First-principles data

r²SCAN+rVV10 predicts that PSbTe₂Y₄ (P2/m) has a barycentre of the filled part of the P 3p band referenced to the Fermi energy of -3.39 eV, a 5s orbital population per Te atom (occupied states) of 1.6, a barycentre of the filled part of the Te 5s band referenced to the Fermi energy of -12.44 eV, a 5p orbital population per Te atom (occupied states) of 4.6 and a barycentre of the filled part of the Te 5p band referenced to the Fermi energy of -4.07 eV.

r2SCAN predicts that AgCaLaY (P4mm) has an intraband plasma frequency of 2.06 eV, an rms band velocity at the Fermi level of 2.41 ×10⁵ m/s, a product of resistivity and mean free path of 31.3 ×10⁻¹⁶ Ω m², a lowest free-carrier plasma energy of 1.34 eV, a maximum plasma frequency of 2.34 eV and a ρ × λ (best axis) of 25.2 ×10⁻¹⁶ Ω m².